## Ir₂SnSi [Pmmn]
r2SCAN results
ρ × λ (worst axis): 24.8 ×10⁻¹⁶ Ω m²

## Ca₃VN₃ [Cmcm], holes
HSE06 + SOC results
thermoelectric power at 900 K and a carrier density of 1e+18 cm⁻³: 795 μV/K
thermoelectric power at 900 K and a carrier density of 1e+19 cm⁻³: 596 μV/K
thermoelectric power at 900 K and a carrier density of 1e+20 cm⁻³: 397 μV/K
thermoelectric power at 900 K and a carrier density of 1e+21 cm⁻³: 193 μV/K

## vanadium oxydifluoride (VOF₂) [C2]
r²SCAN+U results
single-crystal elastic constant C44: 65.1 GPa
single-crystal elastic constant C55: 32.2 GPa
single-crystal elastic constant C66: 34.0 GPa
single-crystal elastic constant C15: 27.8 GPa
single-crystal elastic constant C25: 1.0 GPa
single-crystal elastic constant C35: 2.5 GPa

## CoPt₁₂Cu₃ [P4/mmm]
r2SCAN results
E_f: -0.14 eV/atom

## CuPt-ordered GaAlAs₂ [R3m], electron transport
r²SCAN + SOC results
thermoelectric power at 600 K and a carrier density of 1e+18 cm⁻³: -311 μV/K
thermoelectric power at 600 K and a carrier density of 1e+19 cm⁻³: -160 μV/K
thermoelectric power at 600 K and a carrier density of 1e+20 cm⁻³: -134 μV/K

## BaNi₃FeO₈ [C2/m]
r²SCAN+U results
net magnetization: 0.00 μB per atom

## ABW-type LiZnAsO₄·H₂O
r2SCAN results
B/G: 1.71
compressional wave velocity: 4.40 km s⁻¹
transverse acoustic velocity: 2.52 km s⁻¹
mean sound speed: 2.80 km s⁻¹
Debye temperature: 369 K
minimum lattice thermal conductivity κ_min: 1.0 W/mK

## HfZrRuZn [I4/mmm]
PET-MAD-S 1.6 (machine-learned potential) results
lowest zone-centre optic mode frequency (negative when imaginary): 82.22 1/cm

## RbSb2Se4 [P-1]
r²SCAN+rVV10 results
energy above hull (E_hull): 0.0 meV atom⁻¹
E_coh: 3.05 eV/atom
crystallographic density Dx: 5.12 g/cm3
E_form (SOC): -0.586 eV/atom

## (1 1 0) ZrReN₂ surface [Pnma]
PBEsol results
surface energy σ: 1.69 J m⁻²

## Ba₂AuAs [R3m]
evGW0@r²SCAN results
computed band gap Eg: 1.13 eV

## Ca₂Y₂O₅ [C2/m]
r2SCAN results
crystallographic density Dx: 4.10 g/cm3
E_coh: 6.47 eV/atom